First-principles data

Formula; Space group; System; Method; Remark; Result
monoclinic In4N12P6S; Cm; electron transport; r²SCAN + spin-orbit coupling; The undoped crystal's own electrons and holes change the coefficient by 10 μV/K or more up to 10¹⁹ per cm³ at 900 K, and the second set's often at heavier doping and lower temperature too. Those values hang on the gap, and on giving electrons and holes the same relaxation time. r2SCAN usually makes a gap too narrow. HSE06 gives these bands a gap of 1.52 eV; max. power factor/τ (Seebeck magnitude ≥ 100 μV/K, T = 300 K) 6.2 ×10¹⁰ W/(m K² s)
orthorhombic P3Sc2Y2Zr; Ama2; -; r²SCAN+rVV10; the magnetic order is undecided; magnetization M 0.1 μB per atom
monoclinic Mg2Pd3Pt4; C2/m; -; DFT-r2SCAN; -; "unscreened plasma energy of the conduction electrons 3.41 eV; minimum Drude plasma frequency over polarization directions 3.05 eV; plasmonic quality factor −ε1/ε2 at 633 nm 0.39; total solar absorptance of an opaque surface 34 %; visible light transmittance of a 10 nm film 18 %; width of the hyperbolic frequency range 0.00 eV"
monoclinic Ba4CeO12Pd3; C2/m; -; DFT-r2SCAN; -; "formation energy relative to the convex hull 0.0 meV atom⁻¹; crystal binding energy relative to isolated atoms 5.05 eV per atom; theoretical density 6.68 g/cm³"